Task: estimate the SevenNet-0 (machine-learned potential) result for MnFe5GeGa (Amm2, no. 38).
Answer: unit cell volume (Z = 2) 191.4 Å³